compound & space group & theory & remark & result \\
\hline
Ag$_{3}$Pt & Pm$\bar{3}$m & PET-OMAD-S (machine-learned potential) & - & unit cell volume (Z = 1) 64.26 Å³ \\
Sc$_{3}$LuO$_{6}$ & R3 & r²SCAN+rVV10 & - & unit cell volume (hexagonal axes, Z = 3) 360.7 Å³; volume per atom 12.02 Å³ \\
β-PbLi & Pm$\bar{3}$m & DFT-PBEsol & - & unit cell volume (2 atoms) 43.04 Å³ \\
CuPt$_{2}$ & I4/mmm & r²SCAN+SOC & - & unit cell volume 84.37 Å³; number of atoms in the cell 6 \\
RuTa$_{3}$ & P4/mmm & rev-vdW-DF2 & - & unit cell volume 67.27 Å³; number of formula units Z 1 \\
CdHgSeTe & R3m & rSCAN & - & unit cell volume (hexagonal axes, 12 atoms) 387.5 Å³; volume per atom 32.29 Å³ \\
fcc Cu & - & HSE03 & - & unit cell volume 47.75 Å³; number of atoms in the cell 4 \\
YAlSe3 & R-3c & PET-MAD-S 1.6 (machine-learned potential) & - & unit cell volume (hexagonal axes, Z = 6) 686.5 Å³ \\
Zn$_{2}$Pb$_{3}$S$_{3}$Se$_{2}$ & Cm & DFT-PBE & - & unit cell volume (Z = 2) 564.3 Å³ \\
AlVO4 & P2/c & DFT (LDA) & - & unit cell volume (Z = 2) 106.8 Å³; volume per atom 8.897 Å³ \\
HgP$_{2}$ & P6$_{3}$/mmc & r²SCANh & - & unit cell volume 142.0 Å³; number of atoms in the cell 6; volume per atom 23.66 Å³ \\
Mn$_{2}$BaKO$_{5}$ & Immm & DFT-r2SCAN & - & unit cell volume 239.8 Å³; number of formula units Z 2; volume per atom 13.32 Å³ \\
SnSeS & P$\bar{3}$m1 & rev-vdW-DF2 & - & unit cell volume (Z = 4) 295.3 Å³ \\
Al$_{8}$P$_{3}$As$_{5}$ & Pm & GFN1-xTB (tight binding) & - & unit cell volume 344.2 Å³; number of formula units Z 1 \\
cubic antiperovskite Li$_{3}$OCl & - & DFT-r2SCAN & - & unit cell volume (Z = 1) 57.05 Å³ \\
ZnCdMg$_{2}$Te$_{4}$ & P$\bar{4}$2m & SevenNet-0 (machine-learned potential) & - & unit cell volume 268.8 Å³; number of formula units Z 1 \\
VPO$_{5}$ & C2/c & LAK & - & unit cell volume (Z = 4) 313.0 Å³ \\
CmFe$_{3}$Si$_{2}$ & P6/mmm & DFT-r2SCAN & - & unit cell volume 87.60 Å³; number of atoms in the cell 6 \\
GdLi$_{3}$Sb$_{2}$ & P$\bar{3}$m1 & DFT-r2SCAN & - & unit cell volume (Z = 1) 129.8 Å³ \\
Al$_{7}$Ga$_{4}$Cu$_{3}$O$_{18}$ & C2/m & DFT-r2SCAN & - & unit cell volume 641.3 Å³; number of atoms in the cell 64 \\
LiF & Fm-3m & RPBE+D3 & - & unit cell volume 67.41 Å³; number of formula units Z 4 \\
Pt$_{2}$B & P4/mmm & HSE12s & - & unit cell volume 38.22 Å³; number of atoms in the cell 3 \\
CdCu$_{3}$CsF$_{12}$ & P2$_{1}$3 & DFT-r2SCAN & - & unit cell volume 1125 Å³; number of atoms in the cell 68 \\
NbHfPb$_{2}$O$_{6}$ & I4mm & DFT-PBEsol & - & unit cell volume 273.6 Å³; number of atoms in the cell 20; volume per atom 13.68 Å³ \\
hexagonal ZnSe & - & CHGNet 0.3.0 (machine-learned potential) & - & unit cell volume (Z = 2) 94.87 Å³ \\
AlGaAsSb & R3m & DFT-PBEsol & - & unit cell volume (hexagonal axes) 309.4 Å³; number of formula units Z 3 \\
Cd2Be4S5Se & R3m & DFT-r2SCAN & - & unit cell volume (hexagonal axes) 655.7 Å³; number of formula units Z 3 \\
Al$_{3}$CrO$_{8}$H$_{4}$ & Pm & r²SCAN+rVV10 & - & unit cell volume (Z = 1) 115.0 Å³ \\
W$_{2}$NbB$_{6}$ & R$\bar{3}$m & DFT-r2SCAN & - & unit cell volume (hexagonal axes) 241.5 Å³; number of formula units Z 3 \\
Rb2YbCl4 & I4/mmm & DFT-HSE06 & - & unit cell volume 489.2 Å³; number of atoms in the cell 14 \\
FeK$_{2}$O$_{2}$F$_{4}$ & C2/m & DFT-PBEsol & doubtful: two programs disagree under PBEsol & unit cell volume 241.3 Å³; number of formula units Z 2 \\
SrMg2Hg6 & Immm & DFT-r2SCAN & - & unit cell volume 448.7 Å³; number of formula units Z 2 \\